{"formula": "Ba4LuSbO8", "sg": "Cmmm", "xc": "HSE", "calculated bandgap energy [eV]": 4.61}